Simulation summary

| Formula | Method | Remark | κAF(600 K) [W/(m K)] |
|---|---|---|---|
| non-crystalline C (2.8 g/cc) | r2SCAN+rVV10 | a learned potential made the glass; this method failed its lab check; its conductivities tend to be low | 3.13 |